Calculated properties

With r²SCAN, we obtain for AgCuAl (I4mm) a conventional cell volume (Z = 2) of 85.90 Å³.

Calculations on CdSc$_2$S$_4$ (Fd-3m) with PBEsol yield a unit cell volume (56 atoms) of 1218 Å³ and a volume per atom of 21.75 Å³.

With WC, we obtain for Cd3ZnS2Te2 (R3m) a volume of the conventional unit cell (hexagonal axes, 24 atoms) of 672.7 Å³.

With MACE-MPA-0 (machine-learned potential), we obtain for Ni$_6$BPb$_2$ (P-62m) a volume of the unit cell of 122.8 Å³, a number of atoms in the cell of 9 and a volume per atom of 13.65 Å³.

Calculations on Mg$_3$Zn$_3$S$_2$Se$_4$ (P3m1) with HSE06 yield a cell volume (Z = 1) of 281.6 Å³.

Calculations on BaSbTe$_3$ (P2$_1$2$_1$2$_1$) with r2SCAN+rVV10 yield a unit-cell volume (40 atoms) of 1422 Å³.

Calculations on Zr3S4Te2 (C2/m) with HSE06+D3(BJ) yield a unit-cell volume (18 atoms) of 438.0 Å³ and a volume per atom of 24.33 Å³.

With rev-vdW-DF2, we obtain for Li$_3$SnGe$_2$ (I4$_1$/a) a unit-cell volume (96 atoms) of 1839 Å³.

Calculations on monoclinic VMoCr2C2 (Pm, monoclinic) with r²SCAN yield a volume of the unit cell (6 atoms) of 63.76 Å³.

Calculations on orthorhombic SmAlO$_3$ with revPBE+D3 yield a unit-cell volume (20 atoms) of 210.2 Å³ and a volume per atom of 10.51 Å³.

Calculations on ThCr2Si2-type LaPd$_2$As$_2$ with r²SCAN yield a unit cell volume (10 atoms) of 195.8 Å³.

With r²SCAN, we obtain for Ta$_2$Cr$_3$Fe (R-3m) (remark: doubtful) a cell volume (hexagonal axes, Z = 3) of 244.0 Å³.

With PBEsol0, we obtain for AgBSeS (Cc) a unit cell volume (16 atoms) of 333.5 Å³.

With r2SCAN+rVV10, we obtain for Bi$_2$Ge$_2$S$_5$ (P2$_1$/m) a volume of the conventional unit cell of 424.4 Å³, a number of formula units Z of 2 and a volume per atom of 23.58 Å³.

Calculations on B1 ScN with SCAN yield a unit cell volume (Z = 4) of 90.74 Å³ and a volume per atom of 11.34 Å³.

Calculations on Mo$_3$O$_6$(PO$_4$)$_2$ (C2) with r2SCAN+U yield a volume of the conventional unit cell of 550.6 Å³ and a number of atoms in the cell of 38.

With PET-OMat-S (machine-learned potential), we obtain for TiRuRhB (F-43m) a unit cell volume (Z = 4) of 196.4 Å³ and a volume per atom of 12.27 Å³.

With PBEsol, we obtain for SrPd (C2/m) a unit-cell volume (8 atoms) of 260.5 Å³.

Calculations on Cu$_2$ScGaO$_4$ (P312) with MACE-MPA-0 (machine-learned potential) yield a unit-cell volume (24 atoms) of 295.9 Å³.

With PBEsol, we obtain for Ni$_3$CuSn$_3$ (Cm) a cell volume V (Z = 2) of 224.8 Å³.

With mBEEF, we obtain for K2Na2HgAs2 (R-3m) a volume of the unit cell (hexagonal axes, 21 atoms) of 701.1 Å³.

With r²SCAN, we obtain for TiTcSi (P-62m) a volume of the unit cell of 127.7 Å³, a number of formula units Z of 3 and a volume per atom of 14.19 Å³.

Calculations on Cs4Cd2SeS3 (Cm) with r2SCAN+D3(BJ)-ATM yield a cell volume V of 710.4 Å³ and a number of atoms in the cell of 20.

With PET-OMat-S (machine-learned potential), we obtain for α-Sr a unit cell volume (4 atoms) of 219.4 Å³.

With PBE, we obtain for MnCoB$_2$ (Pmn2$_1$) a unit cell volume of 64.34 Å³ and a number of formula units Z of 2.

With r²SCAN, we obtain for TbBe$_{13}$ (Fm-3c) a conventional cell volume (Z = 8) of 1060 Å³.

With r²SCAN, we obtain for CaZnSi$_2$N$_4$ (I-4) a volume of the conventional unit cell (Z = 2) of 179.5 Å³.

Calculations on Hf$_2$CSn (R-3m) with PBEsol yield a volume of the unit cell (hexagonal axes) of 205.7 Å³ and a number of formula units Z of 3.

With r2SCAN+U, we obtain for Ba$_3$MgW$_2$O$_9$ (C2) a unit cell volume of 405.6 Å³ and a number of atoms in the cell of 30.

Calculations on Sn2SbTe4 (Cmmm) with r2SCAN+rVV10 yield a volume of the conventional unit cell of 462.0 Å³ and a number of atoms in the cell of 14.

Calculations on Li$_2$PbMgCl$_6$ (R3) with r²SCAN yield a cell volume (hexagonal axes) of 681.3 Å³, a number of atoms in the cell of 30 and a volume per atom of 22.71 Å³.

With r²SCAN, we obtain for Mg$_2$ZnCd$_3$S$_2$Se$_4$ (P1) a cell volume of 307.9 Å³ and a number of atoms in the cell of 12.